DFT results

Within r2SCAN, ErIrGe [#62] is found to have a bulk modulus K of 152 GPa.

BaInIO6 [P312] (at 300 K) was studied in r2SCAN, where its lattice thermal conductivity (κ_l) along [100] equals 4.7 W/mK, its κ_L along b equals 4.7 W/mK and its LTC along the c-axis equals 3.2 W/mK.

NaTaN2 [#166] was studied in r2SCAN shifted to the HSE06 gap, where its computed E_onset − E_g equals 0.67 eV, its threshold energy for direct absorption of 10 per micrometer equals 2.97 eV, its direct absorption coefficient at 589 nm equals 0.00 per μm and its limiting efficiency of a 0.5-micrometre-thick solar cell based on the direct absorption spectrum equals 4.1 %.

Within r2SCAN+rVV10, CaRhSb2 [#160] is found to have a position of the reflectivity dip of 560 nm and a minimum reflectance of the dip of 42 %.

Within r2SCAN with HSE06 band edges, Hf vacancy in Hf3SnO8 [P2] (site 1a at 0 0 0) is found to have an E_ZPL (electron capture, initial charge -3) of 3.20 eV, a lattice relaxation energy for electron capture by the -3 charge state of 1.49 eV, an average vibrational quantum for electron capture by a centre of charge -3 of 56 meV, a lower bound on the electron–phonon coupling strength (Huang–Rhys S) for electron capture at defect charge -3 of 26.8, a classical barrier for nonradiative electron capture in the -3 charge state of 0.49 eV and a PL peak position for radiative electron capture by the -3 charge state of 1.71 eV.

The (001) face of Sr2CuO3 [#71] (terminated by O over Sr) was studied in r2SCAN, where its mean in-plane tensile surface stress equals 1.9 N/m.

ZrTaFeRu [P4mm] was studied in r2SCAN + spin-orbit coupling, where its Fe orbital moment for magnetization along the a axis equals 0.035 Bohr magnetons and its Ru orbital moment for magnetization along the a axis equals 0.007 Bohr magnetons.

Within r2SCAN+U, Li2Cr(AsO4)(CO3) [#11] is found to have an atomic volume of 11.4 A^3/atom.

MnNiIrAl [#216] was studied in r2SCAN, where its Mn 3d electron count per atom (filled states) equals 5.6, its normalized first moment of the occupied Mn 3d projected density of states about E_F equals -3.02 eV, its Ni 3d electron count per atom (filled states) equals 8.8, its normalized first moment of the occupied Ni 3d projected density of states about E_F equals -2.85 eV, its Ir 5d electron count per atom (filled states) equals 8.2 and its normalized first moment of the occupied Ir 5d projected density of states about E_F equals -3.54 eV.

Hole carriers in layered LiNbO2 was studied in HSE06 + spin-orbit coupling, where its Seebeck coefficient (1e+18 cm⁻³ doping, 600 K) equals 552 uV/K, its Seebeck coefficient (1e+19 cm⁻³ doping, 600 K) equals 356 uV/K, its Seebeck coefficient (1e+20 cm⁻³ doping, 600 K) equals 172 uV/K and its Seebeck coefficient (1e+21 cm⁻³ doping, 600 K) equals 57 uV/K.

Within r2SCAN, KUO2S [#99] is found to have a closest U–O contact distance of 2.13 Å, a closest U–S contact distance of 2.67 Å and a closest K–S contact distance of 3.04 Å.

Co3Ni2 [#166] was studied in r2SCAN + spin-orbit coupling, where its μ₀M_spin equals 1.52 T. As measured, Ni0.4Co0.6 (alloy, fcc, Fm-3m) has a saturation magnetisation of 1.4 T.

Within r2SCAN with HSE06 band edges, interstitial H in BaCa2(CO3)2F2 [Cmcm] is found to have a (-/+) thermodynamic transition level above the valence band edge of 3.76 eV and a (-/+) thermodynamic transition level below the conduction band edge of 3.02 eV.

Pm-3m ThTe(110) on Pnma YF3(010) was studied in r2SCAN+rVV10 (remark: this method failed a lab check: work of separation), where its interface separation energy equals 0.50 J m-2.

ScFeRu4Ga2 [P4/mmm] was studied in r2SCAN, where its elastic stiffness C11 equals 356 GPa, its elastic stiffness C12 equals 109 GPa, its elastic stiffness C13 equals 161 GPa, its elastic stiffness C33 equals 300 GPa, its elastic stiffness C44 equals 125 GPa and its elastic stiffness C66 equals 75.1 GPa.

Fe2Cl3F [#12] was studied in r2SCAN+U+rVV10, where its energy of exfoliation equals 9.2 meV/Å², its E_exfol/atom equals 31 meV/atom, its exfoliation energy from a more stable stacking equals 11.3 meV/Å² and its single-layer ionisation potential equals 6.95 eV.